DFT results

Within rVV10, orthorhombic S1 Se1 Sn1 (Pmn2_1) is found to have a volume of the unit cell of 304.8 Å³, a number of atoms in the cell of 12 and a volume per atom of 25.40 Å³.
tetragonal Ag1 Gd1 Mg2 (I4/mmm) was studied in HSE12s, where its volume of the unit cell equals 181.5 Å³ and its number of atoms in the cell equals 8.
Within r2SCAN meta-GGA, tetragonal Fe1 Sc2 Si2 (P4/mbm) is found to have a volume of the unit cell (10 atoms) of 164.2 Å³.
Within SCAN, cubic CsPbF3 (Pm-3m) is found to have a volume of the unit cell (Z = 1) of 109.8 Å³.